First-principles data

Ba2CaMg2As2F4 in I4/mmm, tetragonal by HSE06 → theoretical bandgap energy 2.19 eV
Ag2HfSO6 in Fm-3m, cubic by r2SCAN → theoretical bandgap energy 2.55 eV